At the r2SCAN+rVV10 and r2SCAN level, POF (#4) shows a strongest infrared line of 751 cm-1, a strongest infrared line's intensity of 673 km/mol, a total infrared intensity of 1892 km/mol and a highest polar longitudinal frequency of 1000 cm-1.
When LiCl (NaCl type, Fm-3m) is measured, the zone-centre LO phonon is 398 cm⁻¹ (infrared reflectivity oscillator fit). At the r²SCAN level, LiCl (P63mc) shows a strongest infrared line of 330 cm-1, a strongest infrared line's intensity of 344 km/mol, a total infrared intensity of 523 km/mol and a highest polar longitudinal frequency of 445 cm-1.
At the r²SCAN level, chromium dinitride (#187) shows a strongest infrared line of 634 cm-1, a strongest infrared line's intensity of 150 km/mol, a total infrared intensity of 214 km/mol and a highest polar longitudinal frequency of 828 cm-1.
According to r²SCAN, Al3O3N (#166) has a strongest infrared line of 455 cm-1, a strongest infrared line's intensity of 1312 km/mol, a total infrared intensity of 6293 km/mol and a highest polar longitudinal frequency of 999 cm-1.
At the r2SCAN+rVV10 and HSE06 level, MnC10O2N8H8 (P-1) shows a strongest infrared line of 2246 cm-1, a strongest infrared line's intensity of 4394 km/mol, a total infrared intensity of 10515 km/mol and a highest polar longitudinal frequency of 3210 cm-1.
At the r²SCAN level, NaPrO2 (#141) shows a strongest infrared line of 343 cm-1, a strongest infrared line's intensity of 1016 km/mol, a total infrared intensity of 2972 km/mol and a highest polar longitudinal frequency of 568 cm-1.
According to r²SCAN, rhombohedral potassium iodate has a strongest infrared line of 709 cm-1, a strongest infrared line's intensity of 1819 km/mol, a total infrared intensity of 2572 km/mol and a highest polar longitudinal frequency of 807 cm-1.
According to r²SCAN, KYW (#15) has a strongest infrared line of 603 cm-1, a strongest infrared line's intensity of 1892 km/mol, a total infrared intensity of 11386 km/mol and a highest polar longitudinal frequency of 945 cm-1.
According to r²SCAN, lithium aluminum nitride (#206) has a strongest infrared line of 518 cm-1, a strongest infrared line's intensity of 983 km/mol, a total infrared intensity of 4148 km/mol and a highest polar longitudinal frequency of 860 cm-1.
At the r2SCAN+U and HSE06 level, CrSnSbO6 (#102) shows a strongest infrared line of 491 cm-1, a strongest infrared line's intensity of 2394 km/mol, a total infrared intensity of 7183 km/mol and a highest polar longitudinal frequency of 785 cm-1.
At the r²SCAN level, gallium tantalate (#12) shows a strongest infrared line of 513 cm-1, a strongest infrared line's intensity of 1069 km/mol, a total infrared intensity of 6114 km/mol and a highest polar longitudinal frequency of 1029 cm-1.
According to r²SCAN, SrYCuS3 (#11) has a strongest infrared line of 212 cm-1, a strongest infrared line's intensity of 567 km/mol, a total infrared intensity of 2226 km/mol and a highest polar longitudinal frequency of 324 cm-1.